Computed values

PdPtBiI (P3m1); PBE; conventional cell volume 95.81 Å³; number of atoms in the cell 4